Zn3GdAs3 (No. 194) by DFT-r2SCAN → VB1–VB2 splitting in the spin channel of the VBM 0.00 eV
GaCr5 (No. 65) by DFT-r2SCAN → VB1–VB2 splitting in the spin channel of the VBM 0.03 eV
OsRbTeO6 (No. 149) by DFT-r2SCAN → VB1–VB2 splitting in the spin channel of the VBM 0.12 eV
Fe2Ag5F12 (No. 12) by r2SCAN+U → VB1–VB2 splitting in the spin channel of the VBM 0.14 eV